First-principles data

According to DFT (r2SCAN), Bi2Rh3La2 in I213, #199 has a reflectance trough wavelength of 460 nm and a reflectivity at the dip wavelength of 41 %.